Simulation summary

La2AsTe in P6_3/mmc, hexagonal by MACE-MPA-0 (machine-learned potential) -> unit cell volume (Z = 2) 257.4 Å³
BTe in Fmm2, orthorhombic by vdW-DF3-opt1 -> unit cell volume 336.2 Å³, number of atoms in the cell 16
NbW4Ta2 in R-3m, rhombohedral by PBEsol -> unit cell volume (hexagonal axes, 21 atoms) 343.6 Å³
MoTa2N3 in P-62m, hexagonal by MACE-MPA-0 (machine-learned potential) -> unit cell volume (6 atoms) 65.96 Å³
Mg5CdO6 in Cm, monoclinic by MACE-MPA-0 (machine-learned potential) -> unit cell volume (24 atoms) 308.2 Å³
SrSnAs2 in I-42d by HSE06+D3 -> unit cell volume 449.8 Å³, number of formula units Z 4
silicon monotelluride in R-3m, rhombohedral by r²SCAN+rVV10 -> unit cell volume (hexagonal axes) 310.2 Å³, number of formula units Z 6, volume per atom 25.85 Å³
PtNiGeSi in Pmn2_1, orthorhombic by PBEsol -> unit cell volume 113.1 Å³, number of atoms in the cell 8
CuAg2AsTe4 in I-4, tetragonal by r²SCAN+rVV10 -> unit cell volume (Z = 2) 467.2 Å³
Mg2PBr in P3m1, trigonal by RPBE+D3 -> unit cell volume (4 atoms) 91.85 Å³
CaSc2F8 in C2/m by r2SCAN -> unit cell volume (22 atoms) 242.0 Å³, volume per atom 11.00 Å³
Au2InGa2Sn in R3m by r²SCAN+rVV10 -> unit cell volume (hexagonal axes, 18 atoms) 386.1 Å³, volume per atom 21.45 Å³